DFT results

We ran DFT (r2SCAN) on Bi in Cu at 750 K and found that its grain-boundary segregation free energy ΔG_seg is -1.03 eV, its minimum segregation energy is -1.52 eV and its solute relaxation volume is 16.3 Å^3.

We ran r²SCAN+rVV10 on cubic Y3Sc2Al3O12 (yttrium scandium aluminum garnet) in Ia-3d and found that its maximum acousto-optic figure of merit M2 for longitudinal waves is 0.11 10⁻¹⁵ s³/kg, its maximum Brillouin figure of merit n⁷p²/(ρv) is 13.4 10⁻⁹ m² s/kg, its dn_avg/dP is 0.32 10⁻³ per GPa and its largest stress-optical coefficient is 2.28 per TPa.

When rhombohedral C20H24 in R-3 is calculated with r²SCAN+rVV10, the electron effective mass in the ab plane is 2.4 mₑ and the c-axis electron effective mass is 1.7 mₑ.

We ran DFT (r2SCAN) on monoclinic FH3KO4P in P21/c and found that its me* at 20° from the (100) plane normal is 0.58 mₑ and its effective mass of electrons in the plane perpendicular to that direction is 0.53 mₑ.

We ran r²SCAN+rVV10 on tetragonal FrTe4Y in P4/nbm and found that its formation energy per atom is -1.11 eV atom⁻¹.

We ran DFT (r2SCAN) on tetragonal AlMg3Pt12 in P4/mmm and found that its interband imaginary permittivity ε″ at 3 eV is 12 and its interband imaginary permittivity ε″ at 5 eV is 5.8.

When a Ge_Ru center in orthorhombic Al6Ru in Cmcm (on 1 of 4 sublattice sites) is calculated with HSE03+SOC, the mean density of states in a window of roughly ±0.4 eV centred on EF is 0.328 states/eV per atom.

When cubic Ba2FeO6Ru in Fm-3m is calculated with PBEsol+DMFT, the maximum long-time d-shell magnetic moment in the paramagnetic phase is 4.628 Bohr magnetons and the largest instantaneous d-shell magnetic moment is 4.665 Bohr magnetons.

We ran r²SCAN+rVV10 on melt-quenched amorphous Ta0.51Si0.49O2.25 (remark: a learned potential made the glass) and found that its density is 4.941 g/cc, its Young's modulus is 72.484 GPa, its average cation coordination is 4.665, its mean nearest-neighbour bond distance is 1.801 Å and its formation energy is -2.985 eV atom⁻¹.

When Zr11VO24 in P1 is calculated with r²SCAN+U, the V–O nearest-neighbor distance is 1.74 Å and the Zr–O nearest-neighbor distance is 2.02 Å.

When FrAuBr3 in I4/mmm is calculated with r²SCAN+rVV10, the electron effective mass in the ab plane is 0.13 mₑ.

When tetragonal BCrMgY2 in P4/mmm is calculated with hybrid DFT (HSE06), the total magnetic moment per atom is 0.59 Bohr magnetons per atom.